Calculated properties

| compound | symmetry | case | functional | remark | result |
|---|---|---|---|---|---|
| akimotoite (magnesium metasilicate) | - | substitutional Al on the Si site | r2SCAN with HSE06 band edges | further charges may be stable | PL band width W(300 K) for electron capture by the 0 state 0.84 eV |
| t-lanthanum niobate | - | substitutional Zr on the La site, in the growth that favours it most | r2SCAN with HSE06 band edges | further charges may be stable | defect formation energy with EF halfway between the VBM and CBM -0.21 eV |
| CaC8O4F4·4H2O | #11 | - | r2SCAN+rVV10 | - | H–O nearest-neighbor distance 0.97 Å; C–O nearest-neighbor distance 1.24 Å; C–F nearest-neighbor distance 1.34 Å; nearest-neighbour C–C distance 1.39 Å; Ca–O nearest-neighbor distance 2.40 Å |
| Sc2V3O8 | #2 | - | r2SCAN+U | - | effective mass of holes at 40° to the b-axis 4.4 m₀; hole effective mass at 6 degrees from the direction perpendicular to the ab plane 12 m₀ |
| TiPtP | #189 | - | r2SCAN | - | net magnetic moment μ 0.06 Bohr magnetons per atom |
| strontium magnesium fluoride | #14 | - | r2SCAN | elastically unstable | second-order elastic constant C46 -10.8 GPa |
| Cs6PbI8 | R-3 | - | r2SCAN+rVV10 | - | Cs 5p orbital occupancy per atom 6.0; cesium 5p band centre (filled states only, valence band top at zero) -7.18 eV; Pb 6s orbital occupancy per atom 2.0; lead 6s band centre (filled states only, valence band top at zero) -6.50 eV; Pb 6p orbital occupancy per atom 1.6; I 5p orbital occupancy per atom 5.6 |
| MoPt | Pmma | at 300 K | r2SCAN | - | third- to second-order force ratio F3/F2 in percent at classical thermal displacements 14; percentage contribution of four-phonon processes to the scattering of heat-carrying phonons 10; coherences' conductivity κC as a percentage of total lattice thermal conductivity 0.00 |
| LaCu13 | Fm-3c | (111) surface, ending in 3 Cu over La | r2SCAN | - | work function 3.85 eV |
| YAg7Al5 | #44 | - | r2SCAN | - | second-order elastic constant C11 166 GPa; second-order elastic constant C12 61.8 GPa; second-order elastic constant C13 59.5 GPa; second-order elastic constant C22 180 GPa; second-order elastic constant C23 63.0 GPa; second-order elastic constant C33 196 GPa |
| PrTi2Al20 | #227 | - | r2SCAN | - | Pr 5d orbital occupancy per atom 2.7; centre of gravity of the occupied Pr 5d states with respect to the Fermi energy -3.12 eV; Ti 3d orbital occupancy per atom 3.4; centre of gravity of the occupied Ti 3d states with respect to the Fermi energy -2.05 eV; Al 3p orbital occupancy per atom 2.1; centre of gravity of the occupied Al 3p states with respect to the Fermi energy -4.05 eV |
| zirconium diselenide | #11 | - | r2SCAN | - | frequency ω of the strongest infrared-active mode 187 cm⁻¹; IR intensity of the most intense mode 483 km/mol; total intensity of the IR-active modes 1173 km/mol; highest infrared-active longitudinal optical mode frequency 261 cm⁻¹ |